First-principles data

## Co2SiO4 (Imma)
r²SCAN+U results
unit cell volume: 553.8 Å³
number of formula units Z: 8

## MgHfIrPt (F-43m)
r2SCAN results
unit cell volume (Z = 4): 264.3 Å³

## TiVGe (Ima2)
r2SCAN results
unit cell volume: 179.6 Å³
number of atoms in the cell: 12
volume per atom: 14.97 Å³

## PaU2Se6 (P-62m)
HSE06 results
unit cell volume (9 atoms): 213.2 Å³
volume per atom: 23.69 Å³

## CdGa2Se4 (Fd-3m)
LDA results
unit cell volume (Z = 8): 1290 Å³
volume per atom: 23.04 Å³

## Sr2MgBN3 (P4/mmm)
PET-OMAD-S (machine-learned potential) results
unit cell volume: 108.4 Å³
number of atoms in the cell: 7

## Al12O17 (Cmcm)
r²SCAN+rVV10 results
unit cell volume: 1228 Å³
number of formula units Z: 4

## KAuF4 (I4/mcm)
PBE results
unit cell volume: 443.3 Å³
number of formula units Z: 4